Simulation summary

Q: What does AMSET without the carriers' screening of phonons (r²SCAN's bands fitted to HSE06's, with spin-orbit coupling) give for α-lanthanum sulfide?
A: The share of polar phonons in the pure crystal's scattering of holes at 900 K is 97 %, the ratio of the best axis's peak power factor with holes at 900 K by AMSET to the worst axis's at that doping is 2.0, the peak power factor with holes at 900 K by AMSET along the best axis is 5.6 μW/(cm K²), the conductivity with 10¹⁹ holes per cm³ at 900 K by AMSET is 2 S/cm and the mobility with 10¹⁹ holes per cm³ at 900 K by AMSET is 1 cm²/(V s).